cubic NaLiAgP (F-43m, cubic) by GGA-PBEsol -> isotropic aggregate V<sub>P</sub> 4.405 km/s, transverse elastic wave velocity in the polycrystal 2.199 km/s, Debye characteristic temperature from elastic data 291.9 K
orthorhombic Sc<sub>2</sub>ZrNiCu<sub>2</sub>Al<sub>3</sub> (Amm2, orthorhombic), neutral Sc on the Cu site (Sc<sub>Cu</sub>), supercell of 36 atoms by r2SCAN+rVV10+SOC -> density of electronic states g(E) within roughly 0.4 eV on either side of the Fermi level 0.647 states/eV per atom
monoclinic Ca<sub>3</sub>Co<sub>4</sub>Ga<sub>2</sub> (C2/m, monoclinic) by r²SCAN -> V<sub>zz</sub> at the Ga nucleus 10.8 ×10²¹ V/m², asymmetry parameter of the electric field gradient at Ga 0.49, magnitude of e²qQ/h at the Ga site 44.8 MHz, highest NQR transition frequency for Ga 23.3 MHz
monoclinic CuScSeS (C2/m, monoclinic), p-type conduction by r2SCAN + spin-orbit coupling (remark: The undoped crystal's own electrons and holes change the coefficient by 10 μV/K or more up to 10¹⁸ per cm³ at 900 K, and the second set's often at heavier doping and lower temperature too. Those values hang on the gap, and on giving electrons and holes the same relaxation time. r2SCAN usually makes a gap too narrow. HSE06 gives these bands a gap of 1.63 eV) -> peak τ-scaled power factor σS²/τ at 300 K under the constraint abs(S) ≥ 100 μV K⁻¹ 3.4 ×10¹⁰ W/(m K² s)
amorphous Be<sub>0.7</sub>Ta<sub>0.3</sub>O<sub>1.45</sub>/4H-SiC by r2SCAN with hybrid band edges (remark: a learned potential made the glass; this method failed a lab check: barrier for electrons) -> electron injection barrier 0.692 eV
tetragonal CaAuIn<sub>3</sub> (I4mm, tetragonal) by r²SCAN -> CIELAB lightness 83, a* -2, CIELAB yellow-blue coordinate b* 0.00, colour coordinate C* (CIELAB) 2
Sc3RhGa3Ge2 (P-62m) by r²SCAN -> B<sub>0</sub> 111 GPa
rhombohedral Rb<sub>6</sub>SnBr<sub>8</sub> (R-3, rhombohedral) by HSE -> calculated band gap 4.3 eV
trigonal Ba<sub>6</sub>IrP (P-31m, trigonal) by r2SCAN+rVV10 -> Drude plasma frequency 1.65 eV, square root of the mean-square Fermi velocity 2.73 ×10⁵ m/s, bulk resistivity × electron mean free path 53.4 ×10⁻¹⁶ Ω m², ω<sub>p</sub>,min 1.29 eV, plasma frequency along the direction where it is highest 2.20 eV, product of resistivity and electron mean free path along the most favourable axis 31.0 ×10⁻¹⁶ Ω m²
tetragonal Cr<sub>5</sub>B<sub>2</sub>P (I4/mcm, tetragonal) by GGA-PBEsol -> calculated band gap 0.0 eV
orthorhombic Sr<sub>2</sub>SnSe<sub>3</sub>F<sub>2</sub> (Pnma, orthorhombic) by r²SCAN -> formation energy from the elements -2.4 eV per atom
orthorhombic LaSi<sub>3</sub> (Pmmn, orthorhombic) by HSE -> density of electronic states g(E) within roughly 0.2 eV on either side of the Fermi level 0.438 states/eV per atom
Ba(110)/Ta-terminated Ta<sub>2</sub>B(001) (CuAl2 type) by r2SCAN+rVV10 -> ideal work of separation 1.94 J/m², work of adhesion (lesser of the work of separation and twice the metal surface energy) 0.80 J/m², equilibrium wetting angle θ<sub>eq</sub> 0 °, separation between the metal and substrate slabs 3.14 Å
ThPd2Si2 (I4/mmm) by r²SCAN -> Th phonon band center 91 cm^-1, Pd phonon band center 114 cm^-1, Si phonon band center 289 cm^-1
cubic AcOF (actinium oxyfluoride) (F-43m, cubic) by r²SCAN -> phonon thermal conductivity κ<sub>ph</sub> in the direction where it is highest, from the Boltzmann equation with r2SCAN at 300 K 12.19 W m⁻¹ K⁻¹
Ta2VN3 (P-62c) by GGA-PBEsol (remark: without LO-TO splitting) -> ω<sub>max</sub>(Γ) 766 cm^-1